Calculated properties

Crystal  Space group  Case  Theory  Calculated bandgap energy [eV]
Ba2 Cu1 O3  Immm  -2.4% biaxial strain in the (001) plane  LDA  0.0
B2 Ca1 F8  P-3m1  -  DD-r2SCANH  14.6
Al2 Ga4 N4 P1 Sb1  Cm  -1.5% biaxial strain in the (100) plane  r2SCAN+SOC  0.0
F1 Ir1 Se2  P3m1  -  HSE06  1.9